Simulation summary

Formula  Symmetry  Method  Result
intermetallic ZrPdAuTl  F-43m  PBEsol  cell volume V 296.9 Å³; number of formula units Z 4
PdPt3  P4/mmm  PET-OMat-S (machine-learned potential)  cell volume (Z = 1) 62.04 Å³
GaPOS3  P1  r2SCAN+rVV10  unit-cell volume (Z = 1) 122.4 Å³; volume per atom 20.40 Å³
intermetallic Mo4IrPt3  Amm2  r2SCAN  volume of the conventional unit cell 240.2 Å³; number of formula units Z 2